Computed values

formula  symmetry  theory  result
KAsS2  C2/c, #15  r²SCAN+rVV10  unit cell volume 2658 Å³; number of formula units Z 24
CdZn3S2Se2  Amm2, #38  DFT (PBEsol)  unit cell volume 353.3 Å³; number of formula units Z 2; volume per atom 22.08 Å³
Ni-Pd-Cd compound Ni2PdCd4  I4/mmm, #139  DFT (r2SCAN)  unit cell volume 228.4 Å³; number of formula units Z 2
wurtz-kesterite Li2ZnSnSe4  -  DFT (r2SCAN)  unit cell volume 398.2 Å³; number of formula units Z 2; volume per atom 24.89 Å³
Al  -  MEAM (force field)  unit cell volume 66.17 Å³; number of atoms in the cell 4
SnZr2CGe2  P3m1  vdW-DF-C09  unit cell volume 128.8 Å³; number of formula units Z 1; volume per atom 21.47 Å³
Zr2VGe6  C222  BLYP  unit cell volume 334.2 Å³; number of formula units Z 2
Hf2Mo2CN3  P3m1, #156  DFT (PBEsol)  unit cell volume (Z = 1) 87.01 Å³; volume per atom 10.88 Å³
CrO (chromium oxide)  Cccm, #66  r²SCAN+U  unit cell volume (Z = 4) 94.00 Å³
Sc-Pt-Al compound ScPt2Al3  P6/mmm, #191  r²SCAN+SOC  unit cell volume 99.24 Å³; number of formula units Z 1
Ti-Au-Al-Tl compound Ti2Au2AlTl  P-4m2, #115  hybrid DFT (HSE06)  unit cell volume (6 atoms) 118.7 Å³
Co-Sn compound CoSn  Pnma, #62  DFT (r2SCAN)  unit cell volume 135.7 Å³; number of atoms in the cell 8